First-principles data

| crystal | method | remark | result | experimental value |
|---|---|---|---|---|
| interface between Ti5Si3 and 3C-SiC(110) | r2SCAN with HSE06 band edges | this method failed its lab check | φBn 0.34 eV; φBp 1.88 eV | Ti5Si3 on SiC (α): Schottky barrier for electrons = 0.9 eV (n-type, polycrystalline silicide contact) |
| Fm-3m NiSi2(110) on Fd-3m La2Zr2O7(110) | r2SCAN+rVV10 with HSE06 band edges | this method failed a lab check: a barrier's change between two metals on one substrate | φBn 1.80 eV; φBp 3.74 eV | - |
| a-Sc2Zr2O7 on GaAs | r2SCAN with hybrid band edges, after melting in r2SCAN | this method failed its lab check | ΔEc (Sc2Zr2O7 relative to GaAs) 1.726 eV; ΔEv (GaAs relative to Sc2Zr2O7) 2.839 eV | - |
| cubic Fe4N(110)/perovskite YScO3(100) Schottky contact | r2SCAN+rVV10 with HSE06 band edges | this method failed a lab check: a barrier's change between two metals on one substrate | φBn 3.04 eV; φBp 3.26 eV | - |
| cubic TiN(100)/hexagonal CaIn2P2(0001) Schottky contact | r2SCAN+rVV10 with HSE06 band edges | this method failed a lab check: a barrier's change between two metals on one substrate | φBn 1.17 eV; φBp -0.0273 eV | - |
| VS2 contact to ML arsenene | r2SCAN+rVV10 with HSE06 band edges | this method failed a lab check: a barrier's change between two contacts, against spectra | φBn 1.57 eV; φBp 0.535 eV | - |
| fcc Pt(100)/orthorhombic Ba2PdF6(100) Schottky contact | r2SCAN+rVV10 with HSE06 band edges | this method failed a lab check: a barrier's change between two metals on one substrate | φBn 1.20 eV; φBp 2.83 eV | - |
| Fm-3m TaC(100) on P4/mbm RbAlF4(001) | r2SCAN+rVV10 with HSE06 band edges | this method failed a lab check: a barrier's change between two metals on one substrate | φBn 5.49 eV; φBp 4.17 eV | - |
| trigonal TiSe2(0001)/hexagonal AlN(0001)A Schottky contact | r2SCAN+rVV10 with HSE06 band edges | this method failed a lab check: a barrier's change between two metals on one substrate | φBn 1.40 eV; φBp 4.24 eV | - |
| monolayer WS2 on RuAl(110) | r2SCAN+rVV10 with HSE06 band edges | this method failed a lab check: a barrier's change between two contacts, against spectra | φBn 0.848 eV; φBp 1.218 eV | - |
| monolayer MoS2 on Cr(110) | r2SCAN+rVV10 with HSE06 band edges | the sheet didn't stay whole; this method failed a lab check: a barrier's change between two contacts, against spectra | φBn 0.858 eV; φBp 1.22 eV | - |
| monolayer WS2 on Ni(100) | r2SCAN+rVV10 with HSE06 band edges | this method failed a lab check: a barrier's change between two contacts, against spectra | φBn 0.848 eV; φBp 1.219 eV | - |
| AlN(10−10)–Ni(111) interface | r2SCAN+rVV10 with HSE06 band edges | - | φBn 3.17 eV | - |
| interface between Mo and CdZnTe2(001) | r2SCAN with HSE06 band edges | this method failed a lab check: a barrier's change between two contacts on one III–V crystal; this method failed a lab check: a barrier's change between two nitrides or other such compounds on Si or Ge | φBn 0.82 eV | - |
| hexagonal Zr(0001)/orthorhombic BaSiO3(001) Schottky contact | r2SCAN+rVV10 with HSE06 band edges | this method failed a lab check: a barrier's change between two metals on one substrate | φBn 1.66 eV; φBp 4.80 eV | - |
| face-centered cubic Ag(111)/orthorhombic Ta3N5(001) Schottky contact | r2SCAN+rVV10 with HSE06 band edges | this method failed a lab check: a barrier's change between two metals on one substrate | φBn 0.641 eV; φBp 1.59 eV | - |